Simulation summary

DFT (r2SCAN) gives Mg4NiIn [Immm] a plasma frequency of 4.46 eV, a square root of the mean-square Fermi velocity of 7.22 ×10⁵ m/s, a figure of merit ρ_0λ of 19.4 ×10⁻¹⁶ Ω m², a lowest plasma frequency ω_p of 3.97 eV, a maximum Drude plasma frequency of 4.82 eV and a product of bulk resistivity and mean free path (ρ_0λ) along the optimal axis of 16.5 ×10⁻¹⁶ Ω m².
r2SCAN+rVV10 predicts that Pm6CoBr10 [P-1] has a largest local spin moment inside an atomic sphere, neglecting 4f moments of 0.52 μB.
r2SCAN+SOC predicts that a neutral La interstitial in La8SiSb5 [I-4] (28-atom cell) has a DOS within ~0.4 eV of E_F of 0.833 states/eV per atom.
r2SCAN+rVV10 predicts that CsTmS2 [R-3m] (remark: without LO-TO splitting) has a top zone-centre optical mode of 287 cm-1.